Task: estimate the r2SCAN result for V4Ni12Cu3Zn (space group P2_1/m).
Answer: unit cell volume (Z = 2) 442.4 Å³

Task: estimate the r2SCAN result for CuZn4Al (space group Fmmm).
Answer: unit cell volume (48 atoms) 719.0 Å³ and volume per atom 14.98 Å³

Task: estimate the SevenNet-0+D3(BJ) (machine-learned potential) result for SnGeSSe3 (space group P3m1).
Answer: unit cell volume 285.1 Å³ and number of formula units Z 2

Task: estimate the r²SCAN+D3(BJ)-ATM result for La2Pd2O5 (space group P4_2/m).
Answer: unit cell volume 251.4 Å³ and number of atoms in the cell 18

Q: What does PBEsol give for Hf3Zr3PtPd (space group R3)?
A: The unit cell volume (hexagonal axes, 24 atoms) is 465.4 Å³.

Q: What does r2SCAN give for Sc2Nb3C4 (space group C2/m)?
A: The unit cell volume (Z = 2) is 233.0 Å³.

Q: What does PBE+U give for SrV3O6 (space group R3m)?
A: The unit cell volume (hexagonal axes) is 331.8 Å³ and the number of formula units Z is 3.

Q: What does rev-vdW-DF2 give for LaSbS (space group P4/nmm)?
A: The unit cell volume is 157.1 Å³ and the number of atoms in the cell is 6.

Q: What does r2SCAN give for KMg2RhSb3O11(OH) (space group P-1)?
A: The unit cell volume (Z = 2) is 498.0 Å³.

Task: estimate the r2SCAN result for L10 VPt.
Answer: unit cell volume (Z = 1) 28.40 Å³

Task: estimate the r²SCAN+rVV10 result for Cs2Sc2NpTe6 (space group C2/m).
Answer: unit cell volume 860.6 Å³ and number of atoms in the cell 22

Task: estimate the PBE result for MoBeSi (space group P4/nmm).
Answer: unit cell volume (6 atoms) 73.98 Å³

Task: estimate the LAK result for CsLiCdSe2 (space group I-4m2).
Answer: unit cell volume 298.4 Å³ and number of atoms in the cell 10

Task: estimate the r²SCAN+SOC result for Sr2Ag (space group I4/mcm).
Answer: unit cell volume 458.3 Å³ and number of atoms in the cell 12

Task: estimate the r²SCAN+rVV10 result for Cs2Ag2TiSe4 (space group C222).
Answer: unit cell volume (Z = 2) 541.2 Å³ and volume per atom 30.07 Å³

Q: What does PBEsol give for Sn2Ge5C (space group P3m1)?
A: The unit cell volume (8 atoms) is 182.1 Å³.

Q: What does r²SCAN+rVV10 give for ZnSe (space group I4/mmm)?
A: The unit cell volume is 179.4 Å³, the number of formula units Z is 4 and the volume per atom is 22.42 Å³.

Task: estimate the r2SCAN result for C4H7I2NS2 (space group Cc).
Answer: unit cell volume (Z = 4) 1020 Å³

Task: estimate the WC result for Hf4CN3 (space group Pm-3m).
Answer: unit cell volume (Z = 1) 93.23 Å³

Task: estimate the r²SCAN+rVV10 result for Heusler Pd2HfAl (space group Fm-3m).
Answer: unit cell volume (16 atoms) 257.9 Å³

Task: estimate the mBEEF result for V4NiGaC2 (space group P-6m2).
Answer: unit cell volume 89.44 Å³ and number of formula units Z 1

Task: estimate the SevenNet-0 (machine-learned potential) result for BeHgCdO3 (space group Imm2).
Answer: unit cell volume (12 atoms) 157.2 Å³ and volume per atom 13.10 Å³

Q: What does LDA give for MnCoPd3Ni3 (space group P-4m2) (remark: not the ground state)?
A: The unit cell volume (8 atoms) is 95.14 Å³ and the volume per atom is 11.89 Å³.

Q: What does PET-OMat-S (machine-learned potential) give for FeCoNiZnN (space group Pmmm)?
A: The unit cell volume is 53.45 Å³ and the number of formula units Z is 1.

Q: What does optB88-vdW give for PtSe2 (space group P-3m1)?
A: The unit cell volume (Z = 1) is 64.05 Å³ and the volume per atom is 21.35 Å³.

Task: estimate the PBEsol+D3(BJ) result for ordered Mg0.75Cd0.25S (space group R-3m).
Answer: unit cell volume (hexagonal axes, 24 atoms) 422.8 Å³ and volume per atom 17.62 Å³

Q: What does r2SCAN give for Co2AlO4 (space group Fd-3m)?
A: The unit cell volume (56 atoms) is 546.1 Å³.

Q: What does r2SCAN give for Mg17Zn5Ga2Se24 (space group Pm)?
A: The unit cell volume is 1224 Å³ and the number of formula units Z is 1.

Task: estimate the r2SCAN result for Ti6IrCu (space group Pmna).
Answer: unit cell volume 249.4 Å³ and number of formula units Z 2

Task: estimate the r2SCAN result for Sr6RhSb2 (space group P-62m).
Answer: unit cell volume (9 atoms) 315.3 Å³ and volume per atom 35.04 Å³

Task: estimate the MACE-MPA-0 (machine-learned potential) result for MgYCuAs2 (space group Cm).
Answer: unit cell volume (Z = 2) 208.4 Å³

Q: What does r2SCAN give for Fe3Ni13 (space group P-6m2)?
A: The unit cell volume is 172.2 Å³ and the number of atoms in the cell is 16.